crystal, space group, case, experiment, functional, result
LiPt3O4, "Pm-3n, #223", -, -, PBE, mass per unit volume 11.66 g/cm³; energy above the convex hull of competing phases 0 meV/atom; cohesive energy 4.59 eV/atom; total DOS at the Fermi energy 0.18 per eV per atom
ThPO3F3, "Pc, #7", -, -, r2SCAN, mass per unit volume 4.97 g/cm³; energy above the convex hull of competing phases 59 meV/atom; cohesive energy 5.99 eV/atom
SrRh3Si2, P6/mmm, -, -, r2SCAN, mass per unit volume 7.51 g/cm³; cohesive energy 5.51 eV/atom; total DOS at the Fermi energy 0.29 per eV per atom
NaRuO2, "P-1, #2", ISPIN = 1, -, r²SCAN+rVV10, mass per unit volume 6.18 g/cm³; cohesive energy 4.75 eV/atom
Hf3PbC2, "P6_3/mmc, #194", -, -, r2SCAN, mass per unit volume 13.20 g/cm³; energy above the convex hull of competing phases -31 meV/atom; cohesive energy 7.06 eV/atom; total DOS at the Fermi energy 0.25 per eV per atom
Ti3HgO, "Pm-3m, #221", -, -, PBEsol, mass per unit volume 8.55 g/cm³; total DOS at the Fermi energy 1.22 per eV per atom
Rh2O3(II)-type Fe2O3, Pbcn, -, Fe2O3 (R-3c): density 5.25 g/cm³ (288 to 293 K), r²SCAN+U, mass per unit volume 5.38 g/cm³
ScNbTe2, "P-6m2, #187", -, -, r²SCAN+rVV10, mass per unit volume 7.16 g/cm³; energy above the convex hull of competing phases 259 meV/atom; cohesive energy 4.74 eV/atom; total DOS at the Fermi energy 0.21 per eV per atom
VMo2B2, "P4/mbm, #127", -, -, r2SCAN, mass per unit volume 8.14 g/cm³; energy above the convex hull of competing phases -27 meV/atom; cohesive energy 6.28 eV/atom; total DOS at the Fermi energy 0.49 per eV per atom
Li5Mg3, "Cmmm, #65", -, -, PBEsol, mass per unit volume 1.121 g/cm³; avg. NN distance r_NN 2.935 Å; lattice parameter a 6.823 Å; lattice parameter b 9.693 Å; length of lattice vector c 4.821 Å; average distance between Mg and its 12 nearest neighbours 3.104 Å
Er2Yb2Mg3, "I4/mmm, #139", -, -, PBE, mass per unit volume 6.23 g/cm³; energy above the convex hull of competing phases 22 meV/atom; total DOS at the Fermi energy 1.35 per eV per atom
SeO2, Cmce, -, "SeO2 (selenolite, tetragonal, P42/mbc): density 4.161 g/cm³ (299 K, X-ray diffraction)", r²SCAN+rVV10, mass per unit volume 3.77 g/cm³; energy above the convex hull of competing phases 34 meV/atom; cohesive energy 3.52 eV/atom